Calculated properties

Within r²SCAN, Zr3IrN [Cmcm] is found to have a plasma frequency of 3.28 eV, a rms Fermi velocity of 3.77 ×10⁵ m/s, a resistivity times mean free path of 18.1 ×10⁻¹⁶ Ω m², a lowest plasma frequency of 2.79 eV, a highest plasma frequency of 3.95 eV and a resistivity times mean free path along best axis of 12.8 ×10⁻¹⁶ Ω m². Within r²SCAN, Ti5Sn2As2 [#64] is found to have a plasma frequency of 1.70 eV, a rms Fermi velocity of 2.30 ×10⁵ m/s, a resistivity times mean free path of 42.9 ×10⁻¹⁶ Ω m², a lowest plasma frequency of 1.61 eV, a highest plasma frequency of 1.76 eV and a resistivity times mean free path along best axis of 37.8 ×10⁻¹⁶ Ω m². indium monobismuthide (InBi) [#71] was studied in r²SCAN+rVV10, where its plasma frequency equals 7.80 eV, its rms Fermi velocity equals 12.9 ×10⁵ m/s, its resistivity times mean free path equals 11.0 ×10⁻¹⁶ Ω m², its lowest plasma frequency equals 7.47 eV, its highest plasma frequency equals 8.15 eV and its resistivity times mean free path along best axis equals 10.3 ×10⁻¹⁶ Ω m². Within r²SCAN, TaPtSi [#189] is found to have a plasma frequency of 2.53 eV, a rms Fermi velocity of 2.64 ×10⁵ m/s, a resistivity times mean free path of 24.7 ×10⁻¹⁶ Ω m², a lowest plasma frequency of 2.33 eV, a highest plasma frequency of 2.87 eV and a resistivity times mean free path along best axis of 21.0 ×10⁻¹⁶ Ω m². Within r²SCAN, Sr3Mg7Pd4 [#12] is found to have a plasma frequency of 4.04 eV, a rms Fermi velocity of 5.77 ×10⁵ m/s, a resistivity times mean free path of 18.6 ×10⁻¹⁶ Ω m², a lowest plasma frequency of 3.59 eV, a highest plasma frequency of 4.48 eV and a resistivity times mean free path along best axis of 15.7 ×10⁻¹⁶ Ω m². Within r²SCAN, Sr2Ir4GaGe3 [#115] is found to have a plasma frequency of 3.90 eV, a rms Fermi velocity of 5.31 ×10⁵ m/s, a resistivity times mean free path of 17.7 ×10⁻¹⁶ Ω m², a lowest plasma frequency of 2.72 eV, a highest plasma frequency of 4.37 eV and a resistivity times mean free path along best axis of 14.2 ×10⁻¹⁶ Ω m². Mn6Ni16As7 [#225] was studied in r²SCAN, where its plasma frequency equals 2.26 eV, its rms Fermi velocity equals 2.41 ×10⁵ m/s, its resistivity times mean free path equals 25.3 ×10⁻¹⁶ Ω m² and its spin polarisation of current equals -1 %. Within r²SCAN, Sr2AuZn4Si3 [#115] is found to have a plasma frequency of 4.42 eV, a rms Fermi velocity of 7.44 ×10⁵ m/s, a resistivity times mean free path of 19.9 ×10⁻¹⁶ Ω m², a lowest plasma frequency of 2.65 eV, a highest plasma frequency of 5.08 eV and a resistivity times mean free path along best axis of 15.2 ×10⁻¹⁶ Ω m². MnTi4Te8 [#12] was studied in r²SCAN+rVV10, where its plasma frequency equals 1.59 eV, its rms Fermi velocity equals 2.37 ×10⁵ m/s, its resistivity times mean free path equals 52.7 ×10⁻¹⁶ Ω m², its lowest plasma frequency equals 1.03 eV, its highest plasma frequency equals 1.83 eV and its resistivity times mean free path along best axis equals 41.9 ×10⁻¹⁶ Ω m². Hf2Ti4Ge3N3 [#15] was studied in r²SCAN, where its plasma frequency equals 4.13 eV, its rms Fermi velocity equals 4.25 ×10⁵ m/s, its resistivity times mean free path equals 13.3 ×10⁻¹⁶ Ω m², its lowest plasma frequency equals 2.72 eV, its highest plasma frequency equals 4.78 eV and its resistivity times mean free path along best axis equals 10.4 ×10⁻¹⁶ Ω m². Mg3MnCo8 [#160] was studied in r²SCAN, where its plasma frequency equals 5.62 eV, its rms Fermi velocity equals 4.93 ×10⁵ m/s, its resistivity times mean free path equals 9.97 ×10⁻¹⁶ Ω m², its lowest plasma frequency equals 5.14 eV, its highest plasma frequency equals 5.85 eV and its resistivity times mean free path along best axis equals 9.05 ×10⁻¹⁶ Ω m². Within r²SCAN, YPt2Ge3 [#12] is found to have a plasma frequency of 3.45 eV, a rms Fermi velocity of 5.82 ×10⁵ m/s, a resistivity times mean free path of 25.9 ×10⁻¹⁶ Ω m², a lowest plasma frequency of 2.26 eV, a highest plasma frequency of 4.65 eV and a resistivity times mean free path along best axis of 14.9 ×10⁻¹⁶ Ω m². La5Ag2Sn [#140] was studied in r²SCAN, where its plasma frequency equals 1.90 eV, its rms Fermi velocity equals 2.06 ×10⁵ m/s, its resistivity times mean free path equals 31.2 ×10⁻¹⁶ Ω m², its lowest plasma frequency equals 1.82 eV, its highest plasma frequency equals 1.95 eV and its resistivity times mean free path along best axis equals 30.6 ×10⁻¹⁶ Ω m². Within r²SCAN, La6Al3S14 [P3] is found to have a plasma frequency of 1.08 eV, a rms Fermi velocity of 1.63 ×10⁵ m/s, a resistivity times mean free path of 73.3 ×10⁻¹⁶ Ω m², a lowest plasma frequency of 0.96 eV, a highest plasma frequency of 1.28 eV and a resistivity times mean free path along best axis of 50.9 ×10⁻¹⁶ Ω m². Ta5Zn [#123] was studied in r²SCAN, where its plasma frequency equals 5.16 eV, its rms Fermi velocity equals 4.49 ×10⁵ m/s, its resistivity times mean free path equals 8.82 ×10⁻¹⁶ Ω m², its lowest plasma frequency equals 3.12 eV, its highest plasma frequency equals 5.92 eV and its resistivity times mean free path along best axis equals 6.69 ×10⁻¹⁶ Ω m². Within r²SCAN, Y8P3SeS4 [#166] is found to have a plasma frequency of 4.27 eV, a rms Fermi velocity of 6.78 ×10⁵ m/s, a resistivity times mean free path of 19.4 ×10⁻¹⁶ Ω m², a lowest plasma frequency of 4.20 eV, a highest plasma frequency of 4.39 eV and a resistivity times mean free path along best axis of 18.2 ×10⁻¹⁶ Ω m². Within r²SCAN, SrAuZn11 [#12] is found to have a plasma frequency of 5.76 eV, a rms Fermi velocity of 7.82 ×10⁵ m/s, a resistivity times mean free path of 12.5 ×10⁻¹⁶ Ω m², a lowest plasma frequency of 4.90 eV, a highest plasma frequency of 6.71 eV and a resistivity times mean free path along best axis of 10.4 ×10⁻¹⁶ Ω m². Au3SiP7 [P21/m] was studied in r²SCAN, where its plasma frequency equals 0.46 eV, its rms Fermi velocity equals 2.51 ×10⁵ m/s, its resistivity times mean free path equals 629 ×10⁻¹⁶ Ω m², its lowest plasma frequency equals 0.30 eV, its highest plasma frequency equals 0.54 eV and its resistivity times mean free path along best axis equals 478 ×10⁻¹⁶ Ω m². Within r²SCAN, TiVMoCo [P4mm] is found to have a plasma frequency of 3.39 eV, a rms Fermi velocity of 2.90 ×10⁵ m/s, a resistivity times mean free path of 14.3 ×10⁻¹⁶ Ω m², a lowest plasma frequency of 2.58 eV, a highest plasma frequency of 3.74 eV and a resistivity times mean free path along best axis of 11.4 ×10⁻¹⁶ Ω m². Within r²SCAN, Ag5SnSe5 [#12] is found to have a plasma frequency of 3.31 eV, a rms Fermi velocity of 4.85 ×10⁵ m/s, a resistivity times mean free path of 22.8 ×10⁻¹⁶ Ω m², a lowest plasma frequency of 2.16 eV, a highest plasma frequency of 4.09 eV and a resistivity times mean free path along best axis of 15.3 ×10⁻¹⁶ Ω m². Within r²SCAN, Hf2Pd5Pt [Pbam] is found to have a plasma frequency of 2.51 eV, a rms Fermi velocity of 5.94 ×10⁵ m/s, a resistivity times mean free path of 55.5 ×10⁻¹⁶ Ω m², a lowest plasma frequency of 2.46 eV, a highest plasma frequency of 2.54 eV and a resistivity times mean free path along best axis of 53.2 ×10⁻¹⁶ Ω m². Within r²SCAN, ZrTiCoIr [F-43m] is found to have a plasma frequency of 3.85 eV, a rms Fermi velocity of 3.83 ×10⁵ m/s, a resistivity times mean free path of 13.6 ×10⁻¹⁶ Ω m² and a spin polarisation of current of 24 %. Within r²SCAN, Zr4Zn2N [#227] is found to have a plasma frequency of 1.67 eV, a rms Fermi velocity of 1.50 ×10⁵ m/s and a resistivity times mean free path of 31.9 ×10⁻¹⁶ Ω m². Ca3Au2Ge3 [#63] was studied in r²SCAN, where its plasma frequency equals 3.32 eV, its rms Fermi velocity equals 5.22 ×10⁵ m/s, its resistivity times mean free path equals 24.3 ×10⁻¹⁶ Ω m², its lowest plasma frequency equals 2.57 eV, its highest plasma frequency equals 4.19 eV and its resistivity times mean free path along best axis equals 16.2 ×10⁻¹⁶ Ω m². Fe2As3Te [#6] was studied in r²SCAN, where its plasma frequency equals 2.38 eV, its rms Fermi velocity equals 3.99 ×10⁵ m/s, its resistivity times mean free path equals 37.3 ×10⁻¹⁶ Ω m², its lowest plasma frequency equals 1.24 eV, its highest plasma frequency equals 3.69 eV and its resistivity times mean free path along best axis equals 16.0 ×10⁻¹⁶ Ω m². Within r²SCAN+rVV10, BiGaSe [P3m1] is found to have a plasma frequency of 5.09 eV, a rms Fermi velocity of 13.2 ×10⁵ m/s, a resistivity times mean free path of 25.0 ×10⁻¹⁶ Ω m², a lowest plasma frequency of 0.25 eV, a highest plasma frequency of 6.23 eV and a resistivity times mean free path along best axis of 16.7 ×10⁻¹⁶ Ω m². Ti4NiC2 [#63] was studied in r²SCAN, where its plasma frequency equals 3.15 eV, its rms Fermi velocity equals 3.19 ×10⁵ m/s, its resistivity times mean free path equals 16.4 ×10⁻¹⁶ Ω m², its lowest plasma frequency equals 1.54 eV, its highest plasma frequency equals 4.67 eV and its resistivity times mean free path along best axis equals 7.88 ×10⁻¹⁶ Ω m². Measurements on CrO2 (rutile, P42/mnm) find a plasma energy of 2 eV (film, approximate, decoupled (unscreened) plasma energy, optical reflectivity). rutile CrO2 [P42/mnm] was studied in r²SCAN+U, where its plasma frequency equals 2.06 eV, its rms Fermi velocity equals 3.33 ×10⁵ m/s, its resistivity times mean free path equals 39.4 ×10⁻¹⁶ Ω m², its lowest plasma frequency equals 1.82 eV, its highest plasma frequency equals 2.17 eV and its resistivity times mean free path along best axis equals 36.1 ×10⁻¹⁶ Ω m². Within r²SCAN, CaNi4Ga4 [#137] is found to have a plasma frequency of 4.18 eV, a rms Fermi velocity of 4.01 ×10⁵ m/s, a resistivity times mean free path of 12.5 ×10⁻¹⁶ Ω m², a lowest plasma frequency of 3.98 eV, a highest plasma frequency of 4.57 eV and a resistivity times mean free path along best axis of 12.3 ×10⁻¹⁶ Ω m². Mg2CuAu5 [#55] was studied in r²SCAN, where its plasma frequency equals 6.96 eV, its rms Fermi velocity equals 10.3 ×10⁵ m/s, its resistivity times mean free path equals 11.0 ×10⁻¹⁶ Ω m², its lowest plasma frequency equals 6.86 eV, its highest plasma frequency equals 7.06 eV and its resistivity times mean free path along best axis equals 10.8 ×10⁻¹⁶ Ω m². Mn4GeAs3 [#25] was studied in r²SCAN, where its plasma frequency equals 4.63 eV, its rms Fermi velocity equals 5.92 ×10⁵ m/s, its resistivity times mean free path equals 14.6 ×10⁻¹⁶ Ω m², its lowest plasma frequency equals 4.44 eV, its highest plasma frequency equals 4.74 eV and its resistivity times mean free path along best axis equals 13.4 ×10⁻¹⁶ Ω m². Sc8As4S3 [#12] was studied in r²SCAN, where its plasma frequency equals 2.87 eV, its rms Fermi velocity equals 3.63 ×10⁵ m/s, its resistivity times mean free path equals 24.4 ×10⁻¹⁶ Ω m², its lowest plasma frequency equals 2.73 eV, its highest plasma frequency equals 2.99 eV and its resistivity times mean free path along best axis equals 22.2 ×10⁻¹⁶ Ω m².